Calculated properties

Eu2F5 (C2/c) by r²SCAN -> unit-cell volume (Z = 4) 405.2 Å³
CdLi2SiS4 (P-421m) by r²SCAN -> unit-cell volume (Z = 2) 336.0 Å³
C2H10N2OS3W (P21/c) by rVV10 -> unit-cell volume (76 atoms) 876.6 Å³
Y4Ga2N (I4/mmm) by r²SCAN -> unit-cell volume (Z = 2) 326.2 Å³
K3Cs3P2 (R-3m) by GGA-PBEsol -> unit-cell volume (hexagonal axes) 1122 Å³, number of formula units Z 3
Ta2SrKO6 (P4/mmm) by r²SCAN+rVV10 -> unit-cell volume (10 atoms) 128.1 Å³
Sn5Si3 (Cm) by PET-OMAD-S (machine-learned potential) -> unit-cell volume 459.3 Å³, number of formula units Z 2
Eu3VO6 (Cmc21) by r²SCAN -> unit-cell volume 608.8 Å³, number of atoms in the cell 40, volume per atom 15.22 Å³